DFT results

TlCoF6 (Fm-3m) by r2SCAN+U => site magnetic moment (max.) 3.12 μB, saturation magnetic polarisation J_s 0.00 T, magnetic energy difference ΔE = E_other − E_FM (lowest-energy other order) -34 meV per magnetic atom
CuMg4Ni2O8 (P-1) by r2SCAN => site magnetic moment (max.) 1.64 μB, saturation magnetic polarisation J_s 0.00 T, magnetic energy difference ΔE = E_other − E_FM (lowest-energy other order) -8 meV per magnetic atom
Zr5Ga3 (P6_3/mcm) by r2SCAN => site magnetic moment (max.) 0.24 μB, saturation magnetic polarisation J_s 0.09 T, unsigned degree of spin polarisation at E_F 13 %, magnetic energy difference ΔE = E_other − E_FM (lowest-energy other order) 5 meV per magnetic atom
Ca3Co2O5Br2 (I4/mmm) by r2SCAN+rVV10 => site magnetic moment (max.) 2.47 μB, saturation magnetic polarisation J_s 0.00 T, magnetic energy difference ΔE = E_other − E_FM (lowest-energy other order) -60 meV per magnetic atom